Computed values

Within r²SCAN+rVV10, Li2TcF6 (P4_2/mnm, tetragonal) is found to have a density of 3.89 g/cm³, an energy above competing phases of 6 meV/atom and a cohesive energy of 4.55 eV/atom.
Rh4As3 (Pnma, orthorhombic) was studied in r2SCAN meta-GGA, where its density equals 9.75 g/cm³, its energy above competing phases equals 12 meV/atom, its cohesive energy equals 4.86 eV/atom and its states at Fermi level equals 0.38 per eV per atom.
LiMgAlH6 (P321, trigonal) was studied in r2SCAN meta-GGA, where its density equals 1.35 g/cm³, its energy above competing phases equals -12 meV/atom and its cohesive energy equals 2.57 eV/atom.
MoCr5Al2 (P-4m2, tetragonal) was studied in r2SCAN meta-GGA, where its density equals 6.846 g/cm³, its mean distance to the nearest neighbour equals 2.352 Å, its lattice constant a equals 4.621 Å, its lattice constant c equals 4.655 Å and its mean distance from Al to its 12 nearest neighbours equals 2.591 Å.
V2Pt2Se5Te3 (P3m1, trigonal) was studied in rev-vdW-DF2, where its density equals 7.799 g/cm³, its mean distance to the nearest neighbour equals 2.586 Å, its lattice constant a equals 3.780 Å, its lattice constant c equals 21.84 Å and its mean distance from the V site to its 6 nearest neighbours equals 2.609 Å.
Within a learned potential, non-crystalline Si0.49La0.46Y0.05OxNy (N/(N+O) = 0.27) is found to have a density of 4.780 g/cm³, a number density of 68.980 atoms/nm³ and a mean coordination of the cations of 5.594.
Within r²SCAN+rVV10, non-crystalline Ge25Sb39Te36 (remark: a learned potential made the glass) is found to have a density of 5.781 g/cm³, a Young's modulus of 29.497 GPa, a mean coordination of 2.977, a mean bond length of 2.771 Å and a formation energy of 0.080 eV/atom.
BaCo2SbF8 (P-1, triclinic) was studied in r²SCAN+U, where its density equals 4.73 g/cm³.
Within r2SCAN meta-GGA, SrLaCuGaO5 (Cm, monoclinic) is found to have a density of 5.99 g/cm³ and a cohesive energy of 5.47 eV/atom.
a-Ir26Zr74 was studied in r2SCAN meta-GGA (remark: a learned potential made the glass), where its density equals 9.33 g/cm³.
Ga4Si (I4/m) was studied in DFT (PBEsol), where its density equals 5.964 g/cm³, its mean distance to the nearest neighbour equals 2.790 Å, its lattice constant a equals 6.792 Å, its lattice constant c equals 3.705 Å and its mean distance from the Ga site to its 12 nearest neighbours equals 2.908 Å.
Sr2Bi3RuO12 (P-1, triclinic) was studied in r2SCAN meta-GGA, where its density equals 7.15 g/cm³, its energy above competing phases equals 46 meV/atom and its cohesive energy equals 4.33 eV/atom.
Ba4Ni2O7 (C2/m, monoclinic) was studied in r2SCAN meta-GGA, where its density equals 6.24 g/cm³ and its cohesive energy equals 5.08 eV/atom.
Within r²SCAN+rVV10, AuHgAs (Imma, orthorhombic) is found to have a density of 11.65 g/cm³, a cohesive energy of 2.51 eV/atom and a states at Fermi level of 0.067 per eV per atom.
Within r²SCAN+rVV10, 2H epsilon-GaSe is found to have a density of 5.03 g/cm³, an energy above competing phases of -90 meV/atom and a cohesive energy of 3.54 eV/atom. Experimentally, GaSe (hexagonal) has a density of 5.03 g/cm³ (300 K).
non-crystalline Hf0.51Zr0.37Al0.12O1.94 was studied in r²SCAN+rVV10 (remark: a learned potential made the glass), where its density equals 7.450 g/cm³, its Young's modulus equals 151.827 GPa, its mean coordination of the cations equals 6.302, its mean bond length equals 2.094 Å and its formation energy equals -3.655 eV/atom.
ilmenite-type ZnTiO3 (R-3, rhombohedral) was studied in r²SCAN+U+rVV10, where its density equals 5.23 g/cm³ and its energy above competing phases equals -1 meV/atom. In experiments on it, the density is 5.16 g/cm³.
Ni2SnRuO6 (R-3m, rhombohedral) was studied in r²SCAN+U+rVV10, where its density equals 6.51 g/cm³, its energy above competing phases equals 337 meV/atom and its states at Fermi level equals 0.34 per eV per atom.
Within r2SCAN meta-GGA, ScTiPt2 (P-1) is found to have a density of 11.74 g/cm³, an energy above competing phases of 4 meV/atom, a cohesive energy of 6.18 eV/atom and a states at Fermi level of 0.49 per eV per atom.
PbSi4Te4Se (R3m, rhombohedral) was studied in vdW-DF-cx, where its density equals 5.95 g/cm³ and its energy above competing phases equals 179 meV/atom.
non-crystalline Ta0.5La0.25Nb0.25O2.25 was studied in r²SCAN+rVV10 (remark: a learned potential made the glass), where its density equals 6.52 g/cm³.
Within r²SCAN+rVV10, Sc10O6Se9 (P-1, triclinic) is found to have a density of 4.68 g/cm³, an energy above competing phases of 75 meV/atom and a cohesive energy of 6.01 eV/atom.
α-LiGaO2 was studied in r2SCAN meta-GGA, where its density equals 5.13 g/cm³, its energy above competing phases equals 38 meV/atom and its cohesive energy equals 4.70 eV/atom. Experimentally, LiGaO2 (orthorhombic, class 2mm, Pna21) has a density of 4.19 g/cm³.
Within r²SCAN+rVV10, KInSe (Pmn21) is found to have a density of 3.84 g/cm³, an energy above competing phases of 132 meV/atom and a cohesive energy of 2.93 eV/atom.